First-principles data

GaAlSb2 (space group R3m)
functional: LDA
cell volume (hexagonal axes): 337.1 Å³
number of formula units Z: 3

TlBa4S5 (space group I4/m)
functional: r2SCAN
cell volume: 637.6 Å³
number of formula units Z: 2

CrNiTe2 (space group R3m)
functional: PBE
volume of the unit cell (hexagonal axes, 12 atoms): 313.7 Å³
volume per atom: 26.15 Å³

NaEuPt6B2 (space group P6/mmm)
functional: r2SCAN
cell volume: 154.1 Å³
number of formula units Z: 1

ScRhNiIn (space group Imm2)
functional: HSE06
cell volume (8 atoms): 126.8 Å³

Al3SbO6 (space group Cmc21)
functional: r2SCAN
volume of the conventional unit cell (120 atoms): 1394 Å³

K2SiN2 (space group I4/mmm)
functional: HSE06
unit cell volume (Z = 2): 220.3 Å³

Pt5SiSb (space group P4/mmm)
functional: r2SCAN+rVV10
unit-cell volume: 111.6 Å³
number of formula units Z: 1